Calculated properties

BIBO (BiB<sub>3</sub>O<sub>6</sub>); B3LYP (remark: it relaxed far from the starting structure); unit cell volume (20 atoms) 246.8 Å³
TlGaBi<sub>2</sub> in P4/mmm; PBE; unit cell volume 118.2 Å³; number of formula units Z 1; volume per atom 29.56 Å³
LiZnP in F-43m; r2SCANh; unit cell volume 185.8 Å³; number of formula units Z 4
Pt<sub>3</sub>Ni in Pmmm; EAM (force field); unit cell volume (Z = 1) 55.59 Å³
SnS in P2<sub>1</sub>2<sub>1</sub>2<sub>1</sub>; SevenNet-0 (machine-learned potential); unit cell volume (16 atoms) 416.4 Å³; volume per atom 26.02 Å³
CO2 in P6222; r2SCAN; unit cell volume 72.67 Å³; number of atoms in the cell 9; volume per atom 8.075 Å³
Mg<sub>2</sub>CuGaSe<sub>4</sub> in I-4; HSE06; unit cell volume (Z = 2) 386.8 Å³
LiAgGeO<sub>2</sub> in P1; r2SCAN; unit cell volume 849.8 Å³; number of formula units Z 15; volume per atom 11.33 Å³